## Mg2 Ni8 Sn1 Sr3 (space group C2/m)
DFT (PBE) results
conventional cell volume: 530.0 Å³
number of atoms in the cell: 28